Crystal, Symmetry, Theory, L* value, a* coordinate in CIELAB color space, CIELAB b*, Colour coordinate C* (CIELAB)
Co4Si, I4/m, DFT-r2SCAN, 82, -1, 3, 3
Ca2CuAu, Amm2, DFT-r2SCAN, 80, -5, 4, 6
CaPt2O6, P-31m, DFT-r2SCAN, 49, -7, -1, 8
LaIr2Ge2, P4/nmm, DFT-r2SCAN, 75, 1, 6, 7
Sc5ZrSb6, C2/m, r²SCAN+rVV10, 72, 1, 0.00, 1
NbSe5, Cmcm, r²SCAN+rVV10, 68, 1, 9, 9
SrCaAgTe3, Cmcm, r²SCAN+rVV10, 43, -3, -16, 16
Ti9NbAl2, P4/mmm, DFT-r2SCAN, 80, 0.00, 1, 1
Ti2CuGa, P4/mmm, DFT-r2SCAN, 76, -3, 1, 3
Fe3Co4Pt, P4/mmm, DFT-r2SCAN, 80, 1, 3, 3
Hf3Ru, Immm, DFT-r2SCAN, 78, 0.00, 2, 2
Sb2Se, C2/m, r²SCAN+rVV10, 80, -2, -4, 4
RhZnIn, Cmcm, DFT-r2SCAN, 70, 12, 4, 13
La3Pd2Pt7, R-3m, DFT-r2SCAN, 81, 1, 4, 4
Hf4AlN2, Cmcm, DFT-r2SCAN, 74, 3, 1, 4
Ag4TeS, Imma, DFT-r2SCAN, 60, 5, 2, 6
Y2Ni4PdAs3, P-4m2, DFT-r2SCAN, 75, 1, 3, 4
Mo4GaSiC2, P-6m2, DFT-r2SCAN, 80, 2, 11, 11
Zr3TiPd2, P4mm, DFT-r2SCAN, 83, 1, 3, 4
HoCo2Ge2, I4/mmm, DFT-r2SCAN, 71, 3, -1, 3
Na2Cu2Se3, C2/m, DFT-r2SCAN, 47, 7, 7, 10
Ni6InBi, P4/mmm, DFT-r2SCAN, 83, 1, 11, 11
Zr2Rh, Pnma, DFT-r2SCAN, 75, 1, 3, 3